First-principles data

monoclinic PdAs4 [P21/c] was studied in r2SCAN, where its states at the Fermi level equals 0.35 per eV per atom.
In experiments on unstrained NiSi2 (Fm-3m), the resistivity is 50 μΩ cm (approximate) and the resistivity is 50 μΩ cm (approximate value, silicide formed at 750 C). Within r2SCAN, CaF2-type NiSi2 (biaxially strained by +2.4% in the (111) plane) is found to have a lowest optical phonon at the zone centre (negative if imaginary) of 284.3 cm⁻¹, a resistivity from phonons at 300 K (in the basal plane) of 11.35 μΩ cm, a resistivity from phonons at 300 K (along c) of 12.42 μΩ cm, an electron-phonon coupling constant λ of 0.284 and an electrons' mean free path at 300 K of 13.08 nm.
Within r2SCAN, cubic La2Au6In [Fm-3m] is found to have a calculated band gap of 0.0 eV.
monoclinic K2SiO2(OH)2·5H2O [P21] was studied in r²SCAN+rVV10, where its mean Bader charge (K) equals 0.88 e, its mean Bader charge (H) equals 0.63 e, its mean Bader charge (Si) equals 3.31 e and its mean Bader charge (O) equals -1.40 e.
tetragonal FeRh2Pt [P4/mmm] was studied in r2SCAN, where its calculated band gap equals 0.0 eV.
Cs2AcLaS4 [P2/m] was studied in r²SCAN+SOC, where its volume equals 34 Å³ per atom.
Within r2SCAN, Zr2TiZnN [P4/mmm] is found to have a shear modulus of 84.4 GPa, a Young's modulus of 214 GPa, a Poisson ratio of 0.27, a density of 6.34 g/cm³, a hydrostatic bulk modulus of 153 GPa and a universal anisotropy index of 0.38.
55HfO2·45TiO2 glass was studied in r²SCAN with HSE06's shift (remark: a learned potential made the glass), where its calculated Tauc gap equals 4.239 eV and its refractive index at 633 nm equals 2.229.
Rb2NpSe3 [C2/m] was studied in r²SCAN+rVV10, where its elastic constant (C44) equals 18.0 GPa, its elastic constant (C55) equals 18.0 GPa, its elastic constant (C66) equals 19.8 GPa, its elastic constant (C15) equals -6.3 GPa, its elastic constant (C25) equals 8.7 GPa and its elastic constant (C35) equals 1.8 GPa.
orthorhombic CsRbCd2SbAs [Amm2] was studied in r²SCAN+SOC (remark: doubtful: it includes the strain energy of another functional's geometry), where its energy relative to the Imm2 order equals -3.560 meV/atom.
triclinic Ca48HfAl17 [P-1] was studied in r2SCAN, where its shear modulus equals 19 GPa and its Young's modulus equals 47 GPa.
orthorhombic SrTeO4 [Pbcn] was studied in r²SCAN shifted to the HSE06 gap, where its refractive index at long wavelengths equals 1.77, its electronic permittivity equals 3.13, its refractive index at 589 nm equals 1.79, its birefringence at long wavelengths equals 0.040, its birefringence at 589 nm equals 0.044 and its Abbe number equals 42.
monoclinic NiRh3Pt [C2/m] was studied in r2SCAN, where its mean Bader basin volume (Ni) equals 10.3 Å³, its mean Bader basin volume (Rh) equals 13.7 Å³ and its mean Bader basin volume (Pt) equals 16.1 Å³.
Within r²SCAN+rVV10, Fm-3m YSe(100) on P-4m2 AlInAs2(001) [zincblende (100)] is found to have a shortest distance across of 3.00 Å and an interface dipole of -1.11 eV.
Within r2SCAN, ScGaN2 [Pmmn] is found to have a calculated smallest direct gap of 1.926 eV.
Within r²SCAN+rVV10 with HSE06 band edges, Tm on the Cd site in tetragonal AgCd2GaSe4 [I-42m] (Δμ at the growth limit of lowest defect ΔHf) is found to have a formation energy with Fermi level at valence band top (charge +1) of 0.34 eV and a formation energy with Fermi level at valence band top (charge 0) of 1.77 eV.
Within DD-RSH-CAM, the H interstitial in orthorhombic YScO3 [Ibca] is found to have a transition level above valence band (+1/-1) of 4.72 eV and a transition level below conduction band (+1/-1) of 2.22 eV.
orthorhombic MoWCr4 [Pmma] was studied in PET-OMat-S (machine-learned potential), where its energy of formation equals 0.1 eV per atom.
Within r2SCAN, tetragonal In2Al [I4/mcm] is found to have a bulk modulus of 50 GPa.
K3Cd2OsO6 [C2/m] was studied in HSE06, where its calculated band gap equals 2.4 eV.
Within r2SCAN, monoclinic Nd2O2(O2) [C2/m] is found to have a vibrational free energy (50 K) of 58 meV/atom, a vibrational free energy (100 K) of 56 meV/atom, a vibrational free energy (200 K) of 46 meV/atom, a vibrational free energy (298 K) of 27 meV/atom, a vibrational free energy (600 K) of -68 meV/atom and a vibrational free energy (1000 K) of -251 meV/atom.
Within r²SCAN+rVV10, Cmcm Nb2B3(010) on Pnma Ir2Si(001) is found to have a work of separation of 4.84 J/m², a shortest distance across of 2.26 Å and a contact potential of -1.02 eV.
K2BaP2O7 [R32] was studied in r2SCAN, where its electron density of states mass equals 0.53 m_e, its effective density of conduction states at 300 K equals 9.7e+18 per cm³, its distance to the next conduction band equals 1.87 eV, its hole mass equals 22 m_e, its hole density of states mass equals 21 m_e and its effective density of valence states at 300 K equals 2.4e+21 per cm³.
tetragonal Nb4GaSi [I422] (in the unit cell of Zr4GaSi) was studied in HSE06, where its lowest optical phonon at the zone centre (negative if imaginary) equals 84.71 cm⁻¹.
orthorhombic Ba3SnS4 [Pmm2] (2 GPa) was studied in r²SCAN+SOC, where its volume equals 29 Å³ per atom.
monoclinic Cu2Al2SeTe3 [Cm] was studied in BLYP+D3 (remark: doubtful: it includes the strain energy of another functional's geometry), where its energy of formation equals -0.4 eV per atom.
BaNi(SeO4)2 [R-3] (at 600 K) was studied in r²SCAN+U, where its lattice thermal conductivity within one 100 nm grain (a) equals 1.5 W/(m K), its lattice thermal conductivity within one 100 nm grain (b) equals 1.5 W/(m K) and its lattice thermal conductivity within one 100 nm grain (c) equals 0.98 W/(m K).
Within r2SCAN, tetragonal Zn2SiSe4 [I-4] is found to have a net moment of 0.0 μB per atom.
Within r2SCAN, Nd4ZnS3 [I4/mmm] is found to have a bulk modulus of 79 GPa.
Within r2SCAN, orthorhombic LaY2Zn4Si4 [Immm] is found to have an energy of formation of -0.6 eV per atom.
Within r²SCAN+rVV10, hexagonal Cr2AlC(0001) deposited on hexagonal Ca5P3O12F(0001) is found to have a shortest distance across of 2.15 Å and an interface dipole of 2.13 eV.
Within HSE06, S on N's site in BaSi6ON8 [Imm2] (site 4c at 0.23 0 0.44) is found to have a transition level above valence band (+1/-1) of 4.41 eV and a transition level below conduction band (+1/-1) of 1.21 eV.